At the r²SCAN with HSE06 band edges level, the V_O defect in Zn2BeO3 [Imm2] (crystallographic site 2b, atomic coordinates (0, 0.5, 0.3)) (remark: further charges may be stable) shows a zero-phonon energy for hole capture at a centre of charge +1 of 2.04 eV, a Franck-Condon shift d_FC for capture of a hole by a center of charge +1 of 1.34 eV, an average vibrational quantum for hole capture by a center of charge +1 of 39 meV, a Huang–Rhys factor (lower bound) for hole capture in the +1 charge state of 34.2, a classical activation energy for non-radiative capture of a hole by the defect with charge +1 of 0.09 eV and an emission peak energy for radiative hole capture in charge state +1 of 0.70 eV.
According to r²SCAN with HSE06 band edges, Ca on Hf's site in Ca6HfO8 [Fm-3m] (remark: further charges may be stable) has a 0–0 transition energy for electron capture starting from charge state -1 of 3.88 eV, a reorganisation energy λ for electron capture by a centre of charge -1 of 0.89 eV, a mean phonon energy ħω for electron capture at q = -1 of 51 meV, a lower bound to the Huang-Rhys S factor for electron capture at a centre in charge state -1 of 17.4, a classical NMP barrier (e⁻ capture, initial charge state -1) of 2.51 eV and a free-to-bound emission peak (radiative electron capture, initial q = -1) of 2.99 eV.
According to r²SCAN with HSE06 band edges, the H_i defect in W2O3(PO4)2 [Pnma] (remark: further charges may be stable) has a zero-phonon energy for hole capture at a centre of charge 0 of 3.08 eV, a Franck-Condon shift d_FC for capture of a hole by a center of charge 0 of 0.64 eV, an average vibrational quantum for hole capture by a center of charge 0 of 111 meV, a Huang–Rhys factor (lower bound) for hole capture in the 0 charge state of 5.8, a classical activation energy for non-radiative capture of a hole by the defect with charge 0 of 2.33 eV and an emission peak energy for radiative hole capture in charge state 0 of 2.44 eV.
At the r²SCAN with HSE06 band edges level, Si vacancy in La3AgSiS7 [P63] (remark: further charges may be stable) shows a 0–0 transition energy for electron capture starting from charge state +1 of 1.62 eV, a reorganisation energy λ for electron capture by a centre of charge +1 of 0.67 eV, a mean phonon energy ħω for electron capture at q = +1 of 23 meV, a lower bound to the Huang-Rhys S factor for electron capture at a centre in charge state +1 of 28.9, a classical NMP barrier (e⁻ capture, initial charge state +1) of 0.34 eV and a free-to-bound emission peak (radiative electron capture, initial q = +1) of 0.95 eV.
According to r²SCAN with HSE06 band edges, the V_Ca defect in CaMgB14 [Imma] has a 0–0 transition energy for electron capture starting from charge state 0 of 1.05 eV, a reorganisation energy λ for electron capture by a centre of charge 0 of 0.38 eV, a mean phonon energy ħω for electron capture at q = 0 of 68 meV, a lower bound to the Huang-Rhys S factor for electron capture at a centre in charge state 0 of 5.6, a classical NMP barrier (e⁻ capture, initial charge state 0) of 0.30 eV and a free-to-bound emission peak (radiative electron capture, initial q = 0) of 0.67 eV.
At the r²SCAN with HSE06 band edges level, the K_Ba defect in Ba6SrZr(BO3)6 [R-3] (remark: further charges may be stable) shows a 0–0 transition energy for electron capture starting from charge state 0 of 4.44 eV, a reorganisation energy λ for electron capture by a centre of charge 0 of 1.23 eV, a mean phonon energy ħω for electron capture at q = 0 of 81 meV, a lower bound to the Huang-Rhys S factor for electron capture at a centre in charge state 0 of 15.2, a classical NMP barrier (e⁻ capture, initial charge state 0) of 2.09 eV and a free-to-bound emission peak (radiative electron capture, initial q = 0) of 3.21 eV.
According to r²SCAN+rVV10 with HSE06 band edges, the V_Zn defect in ordered Hg0.5Zn0.5Se [Pna21] has a 0–0 transition energy for electron capture starting from charge state +2 of 0.54 eV, a reorganisation energy λ for electron capture by a centre of charge +2 of 0.86 eV, a mean phonon energy ħω for electron capture at q = +2 of 13 meV, a lower bound to the Huang-Rhys S factor for electron capture at a centre in charge state +2 of 63.8 and a classical NMP barrier (e⁻ capture, initial charge state +2) of 0.03 eV.
According to r²SCAN+rVV10 with HSE06 band edges, the H_i defect in BaYCuSe3 [Cmcm] (remark: further charges may be stable) has a zero-phonon energy for hole capture at a centre of charge -1 of 1.21 eV, a Franck-Condon shift d_FC for capture of a hole by a center of charge -1 of 0.51 eV, an average vibrational quantum for hole capture by a center of charge -1 of 62 meV, a classical activation energy for non-radiative capture of a hole by the defect with charge -1 of 0.24 eV, an emission peak energy for radiative hole capture in charge state -1 of 0.70 eV and an emission FWHM at 300 K for hole capture in charge state -1 of 0.46 eV.
According to r²SCAN with HSE06 band edges, the Tl_Hg defect in TlHgGaF6 [P312] has a zero-phonon energy for hole capture at a centre of charge 0 of 2.01 eV, a Franck-Condon shift d_FC for capture of a hole by a center of charge 0 of 1.58 eV, an average vibrational quantum for hole capture by a center of charge 0 of 34 meV, a Huang–Rhys factor (lower bound) for hole capture in the 0 charge state of 46.5 and a classical activation energy for non-radiative capture of a hole by the defect with charge 0 of 0.03 eV.
At the r²SCAN with HSE06 band edges level, the Cl_S defect in KAuS5 [Ibam] (8j site at (0.07, 0.16, 0)) shows a zero-phonon energy for hole capture at a centre of charge -1 of 1.69 eV, a Franck-Condon shift d_FC for capture of a hole by a center of charge -1 of 0.57 eV, an average vibrational quantum for hole capture by a center of charge -1 of 11 meV, a Huang–Rhys factor (lower bound) for hole capture in the -1 charge state of 53.7, a classical activation energy for non-radiative capture of a hole by the defect with charge -1 of 0.56 eV and an emission peak energy for radiative hole capture in charge state -1 of 1.13 eV.
At the r²SCAN+rVV10 with HSE06 band edges level, the As_W defect in 2H-WSe2 [P63/mmc] (remark: further charges may be stable) shows a 0–0 transition energy for electron capture starting from charge state 0 of 0.98 eV, a reorganisation energy λ for electron capture by a centre of charge 0 of 0.02 eV, a free-to-bound emission peak (radiative electron capture, initial q = 0) of 0.95 eV and a luminescence band width at 300 K for capture of an electron by the defect with charge 0 of 0.08 eV.
At the r²SCAN with HSE06 band edges level, Er on C's site in C [Fd-3m] shows a 0–0 transition energy for electron capture starting from charge state 0 of 2.82 eV, a mean phonon energy ħω for electron capture at q = 0 of 67 meV and a luminescence band width at 300 K for capture of an electron by the defect with charge 0 of 0.39 eV.
According to r²SCAN with HSE06 band edges, the Te_i defect in γ-TeO2 has a 0–0 transition energy for electron capture starting from charge state +1 of 2.16 eV, a reorganisation energy λ for electron capture by a centre of charge +1 of 1.01 eV, a mean phonon energy ħω for electron capture at q = +1 of 39 meV, a lower bound to the Huang-Rhys S factor for electron capture at a centre in charge state +1 of 25.5, a classical NMP barrier (e⁻ capture, initial charge state +1) of 0.33 eV and a free-to-bound emission peak (radiative electron capture, initial q = +1) of 1.15 eV.
At the r²SCAN+rVV10 with HSE06 band edges level, the Ba_Mo defect in 2H-MoS2 (remark: further charges may be stable) shows a 0–0 transition energy for electron capture starting from charge state 0 of 1.11 eV, a reorganisation energy λ for electron capture by a centre of charge 0 of 0.11 eV and a free-to-bound emission peak (radiative electron capture, initial q = 0) of 1.00 eV.
According to HSE06, the V_O defect in cubic Sc2O3 [Ia-3] has a zero-phonon energy for hole capture at a centre of charge +1 of 3.40 eV, a Franck-Condon shift d_FC for capture of a hole by a center of charge +1 of 1.16 eV, an average vibrational quantum for hole capture by a center of charge +1 of 59 meV, a Huang–Rhys factor (lower bound) for hole capture in the +1 charge state of 19.7, a classical activation energy for non-radiative capture of a hole by the defect with charge +1 of 1.07 eV and an emission peak energy for radiative hole capture in charge state +1 of 2.24 eV.
According to DD-RSH-CAM, the Mg_Y defect in hexagonal YInO3 [P63cm] (Wyckoff site 2a, x = 0, y = 0, z = 0) (remark: further charges may be stable) has a 0–0 transition energy for electron capture starting from charge state 0 of 2.76 eV, a reorganisation energy λ for electron capture by a centre of charge 0 of 1.39 eV, a mean phonon energy ħω for electron capture at q = 0 of 46 meV, a lower bound to the Huang-Rhys S factor for electron capture at a centre in charge state 0 of 30.2, a classical NMP barrier (e⁻ capture, initial charge state 0) of 0.34 eV and a free-to-bound emission peak (radiative electron capture, initial q = 0) of 1.37 eV.
According to r²SCAN with HSE06 band edges, the Zr_Ho defect in CsK2Ho(PO4)2 [P-3m1] has a zero-phonon energy for hole capture at a centre of charge 0 of 5.10 eV, a Franck-Condon shift d_FC for capture of a hole by a center of charge 0 of 1.11 eV, an average vibrational quantum for hole capture by a center of charge 0 of 99 meV, a Huang–Rhys factor (lower bound) for hole capture in the 0 charge state of 11.2 and an emission peak energy for radiative hole capture in charge state 0 of 3.99 eV.
At the r²SCAN+rVV10 with HSE06 band edges level, the V_Zr defect in ZrS3 [P21/m] (remark: further charges may be stable) shows a 0–0 transition energy for electron capture starting from charge state 0 of 1.06 eV and a classical NMP barrier (e⁻ capture, initial charge state 0) of 0.01 eV.
At the r²SCAN+rVV10 with HSE06 band edges level, the V_S defect in CuSbS3 [R-3] shows a zero-phonon energy for hole capture at a centre of charge +1 of 0.45 eV, a Franck-Condon shift d_FC for capture of a hole by a center of charge +1 of 0.16 eV, an average vibrational quantum for hole capture by a center of charge +1 of 20 meV, a Huang–Rhys factor (lower bound) for hole capture in the +1 charge state of 8.2, a classical activation energy for non-radiative capture of a hole by the defect with charge +1 of 0.13 eV and an emission peak energy for radiative hole capture in charge state +1 of 0.29 eV.
According to r²SCAN with HSE06 band edges, the N_S defect in marcasite FeS2 has a 0–0 transition energy for electron capture starting from charge state 0 of 1.19 eV, a reorganisation energy λ for electron capture by a centre of charge 0 of 0.25 eV, a mean phonon energy ħω for electron capture at q = 0 of 38 meV, a lower bound to the Huang-Rhys S factor for electron capture at a centre in charge state 0 of 6.5, a classical NMP barrier (e⁻ capture, initial charge state 0) of 0.90 eV and a free-to-bound emission peak (radiative electron capture, initial q = 0) of 0.94 eV.
At the r²SCAN with HSE06 band edges level, the B_Ge defect in ordered Sr0.5Ca1.5Ge [Pmc21] (Wyckoff site 2a, x = 0, y = 0.36, z = 0.76) shows a zero-phonon energy for hole capture at a centre of charge -1 of 0.49 eV, a Franck-Condon shift d_FC for capture of a hole by a center of charge -1 of 0.17 eV, an average vibrational quantum for hole capture by a center of charge -1 of 21 meV, a Huang–Rhys factor (lower bound) for hole capture in the -1 charge state of 8.0, a classical activation energy for non-radiative capture of a hole by the defect with charge -1 of 0.15 eV and an emission peak energy for radiative hole capture in charge state -1 of 0.32 eV.
According to r²SCAN with HSE06 band edges, interstitial N in MgGeN2 [Cm] has a 0–0 transition energy for electron capture starting from charge state 0 of 0.82 eV, a reorganisation energy λ for electron capture by a centre of charge 0 of 0.68 eV, a mean phonon energy ħω for electron capture at q = 0 of 93 meV, a lower bound to the Huang-Rhys S factor for electron capture at a centre in charge state 0 of 7.3 and a classical NMP barrier (e⁻ capture, initial charge state 0) of 0.01 eV.
According to r²SCAN with HSE06 band edges, C on N's site in Zn2GeSiN4 [P21] (site 2a at 0.44 0.87 0.39) has a 0–0 transition energy for electron capture starting from charge state 0 of 2.36 eV, a reorganisation energy λ for electron capture by a centre of charge 0 of 0.56 eV, a mean phonon energy ħω for electron capture at q = 0 of 64 meV, a lower bound to the Huang-Rhys S factor for electron capture at a centre in charge state 0 of 8.7, a classical NMP barrier (e⁻ capture, initial charge state 0) of 1.47 eV and a free-to-bound emission peak (radiative electron capture, initial q = 0) of 1.80 eV.
At the r²SCAN with HSE06 band edges level, the F_O defect in Y3AlO6 [Cmc21] (crystallographic site 8b, atomic coordinates (0.16, 0.02, 0.27)) (remark: further charges may be stable) shows a zero-phonon energy for hole capture at a centre of charge 0 of 5.01 eV, a Franck-Condon shift d_FC for capture of a hole by a center of charge 0 of 1.34 eV, an average vibrational quantum for hole capture by a center of charge 0 of 60 meV, a Huang–Rhys factor (lower bound) for hole capture in the 0 charge state of 22.3, a classical activation energy for non-radiative capture of a hole by the defect with charge 0 of 2.51 eV and an emission peak energy for radiative hole capture in charge state 0 of 3.67 eV.
At the r²SCAN with HSE06 band edges level, the Mo_V defect in LaV2O6(IO3) [Pbcm] (4d site at (0.18, 0.77, 0.25)) (remark: further charges may be stable) shows a zero-phonon energy for hole capture at a centre of charge 0 of 3.05 eV, a Franck-Condon shift d_FC for capture of a hole by a center of charge 0 of 0.69 eV, an average vibrational quantum for hole capture by a center of charge 0 of 80 meV and an emission peak energy for radiative hole capture in charge state 0 of 2.36 eV.
According to r²SCAN+rVV10 with HSE06 band edges, the Pt_i defect in zinc-blende InP [F-43m] (remark: further charges may be stable) has a 0–0 transition energy for electron capture starting from charge state +1 of 0.96 eV, a reorganisation energy λ for electron capture by a centre of charge +1 of 0.17 eV, a mean phonon energy ħω for electron capture at q = +1 of 26 meV, a lower bound to the Huang-Rhys S factor for electron capture at a centre in charge state +1 of 6.6, a classical NMP barrier (e⁻ capture, initial charge state +1) of 0.88 eV and a free-to-bound emission peak (radiative electron capture, initial q = +1) of 0.78 eV.
At the r²SCAN with HSE06 band edges level, Mg on Al's site in PKU-5 (Al4B6O15) (site 3a at 0 0 0) (remark: further charges may be stable) shows a 0–0 transition energy for electron capture starting from charge state 0 of 5.87 eV, a reorganisation energy λ for electron capture by a centre of charge 0 of 1.46 eV, a mean phonon energy ħω for electron capture at q = 0 of 109 meV, a lower bound to the Huang-Rhys S factor for electron capture at a centre in charge state 0 of 13.4, a classical NMP barrier (e⁻ capture, initial charge state 0) of 3.34 eV and a free-to-bound emission peak (radiative electron capture, initial q = 0) of 4.41 eV.
At the r²SCAN+rVV10 with HSE06 band edges level, the Mg_Al defect in SrAl2Se4 [Cccm] shows a 0–0 transition energy for electron capture starting from charge state 0 of 3.32 eV, a reorganisation energy λ for electron capture by a centre of charge 0 of 0.69 eV, a mean phonon energy ħω for electron capture at q = 0 of 25 meV, a lower bound to the Huang-Rhys S factor for electron capture at a centre in charge state 0 of 27.5, a classical NMP barrier (e⁻ capture, initial charge state 0) of 2.49 eV and a free-to-bound emission peak (radiative electron capture, initial q = 0) of 2.63 eV.
According to r²SCAN+rVV10 with HSE06 band edges, the N_O defect in C16H13ClO2S [P-1] (lattice site 2i, frac. coords [0.16, 0.33, 0.49]) (remark: further charges may be stable) has a 0–0 transition energy for electron capture starting from charge state 0 of 1.98 eV, a reorganisation energy λ for electron capture by a centre of charge 0 of 0.27 eV, a mean phonon energy ħω for electron capture at q = 0 of 127 meV, a free-to-bound emission peak (radiative electron capture, initial q = 0) of 1.71 eV and a luminescence band width at 300 K for capture of an electron by the defect with charge 0 of 0.44 eV.
At the r²SCAN with HSE06 band edges level, the V_Ga defect in LaGaOS2 [Pbcm] shows a zero-phonon energy for hole capture at a centre of charge -2 of 1.60 eV and a classical activation energy for non-radiative capture of a hole by the defect with charge -2 of 0.01 eV.
At the r²SCAN with HSE06 band edges level, Ge on Si's site in alpha-quartz SiO2 [P3221] shows a zero-phonon energy for hole capture at a centre of charge -2 of 6.72 eV and an average vibrational quantum for hole capture by a center of charge -2 of 46 meV.
At the r²SCAN with HSE06 band edges level, the Ga_N defect in Mg2GaPN4 [Pmn21] (crystallographic site 4b, atomic coordinates (0.22, 0.81, 0.09)) (remark: further charges may be stable) shows a zero-phonon energy for hole capture at a centre of charge 0 of 2.33 eV, a Franck-Condon shift d_FC for capture of a hole by a center of charge 0 of 0.65 eV, an average vibrational quantum for hole capture by a center of charge 0 of 64 meV, a Huang–Rhys factor (lower bound) for hole capture in the 0 charge state of 10.2, a classical activation energy for non-radiative capture of a hole by the defect with charge 0 of 1.10 eV and an emission peak energy for radiative hole capture in charge state 0 of 1.68 eV.